compound; symmetry; functional; unit-cell volume (hexagonal axes) [Å³]; number of formula units Z
β-As2Te3; R-3m; optB86b-vdW; 421.9; 3